Computed values

| formula | space group | case | functional | adsorption energy of atomic carbon at the GGA-RPBE level [eV] |
|---|---|---|---|---|
| dysprosium iridium germanide DyIrGe | Pnma | (101) surface plane | RPBE | 2.37 |